Computed values

DFT (r2SCAN) predicts that SrAuAl4Ge2 in R-3m has a bulk modulus B of 74 GPa.

DFT (r2SCAN) gives Hf₂In in P6₃/mmc a heat of formation of -0.18 eV per atom.

r²SCAN+DMFT at 600 K with a fixed double counting gives MnNb₂ in I4/mmm (double counting: fixed, bands: r2scan, kelvin: 600) a magnetic-ion PDOS normalized to the total DOS at the poorer DMFT gap edge (0 when the gap is absent or determined by a wide band) of 0.00 %.

DFT (r2SCAN) predicts that In₃Zr in I4/mmm has a 4d-projected local density of states at the Fermi level per eV per zirconium atom of 0.65, a 5s-projected local density of states at the Fermi level per eV per indium atom of 0.039 and a 5p-projected local density of states at the Fermi level per eV per indium atom of 0.11.

SCAN+rVV10 gives CsH₂I in Pmmn a mean atomic volume of 30.1 Å^3/atom.

DFT (r2SCAN) predicts that the (2̄11) surface of Bi₃Cu₄InO₃₂W₈ in P1̄ has a surface ionization energy of 5.41 eV.

AMSET without the carriers' screening of phonons (r²SCAN's bands fitted to HSE06's, with spin-orbit coupling) predicts that Mg₃Sb₂ in I4̄2d (temperature: 900, bands: hse06, carriers: holes, doping: 19) has a Seebeck coefficient calculated with AMSET at 900 K and a hole concentration of 10¹⁹ cm⁻³ of 442 μV K⁻¹, an AMSET power factor S²σ at optimal hole doping at 900 K of 13.4 μW/(cm K²), a maximum p-type power factor along the best axis at 900 K from AMSET of 13.6 μW/(cm K²), a best-to-worst-axis S²σ ratio at 900 K from AMSET, at the hole concentration that maximises the best-axis S²σ of 1.0 and a peak p-type ZT at 900 K with an assumed lattice thermal conductivity of 0.80.

r²SCAN+U gives Ni₂O₄Zn in I4₁/a a heat of formation of -1.22 eV per atom.

DFT (r2SCAN) gives Cu₁₁Mg₄O₁₅ in Pm a hull distance of 51 meV/atom, a cohesive energy per atom of 4.38 eV per atom and a mass density of 5.74 g/cm^3.

r²SCAN+U gives BiCoF₅ in C2/c a mean atoms-in-molecules (AIM) charge on Bi of 2.30 e, a mean atoms-in-molecules (AIM) charge on Co of 1.57 e and a mean atoms-in-molecules (AIM) charge on F of -0.77 e.

hybrid DFT (HSE06) predicts that BaO₆RuTa in P312 has a calculated VBM–CBM gap of 2.81 eV.

HSE06 with spin–orbit coupling gives holes in Sr2Sb2O2Te3 in C2/m a Seebeck coefficient at 600 K and a carrier concentration of 1e+18 cm⁻³ of 421 μV K⁻¹, a Seebeck coefficient at 600 K and a carrier concentration of 1e+19 cm⁻³ of 288 μV K⁻¹ and a Seebeck coefficient at 600 K and a carrier concentration of 1e+20 cm⁻³ of 139 μV K⁻¹.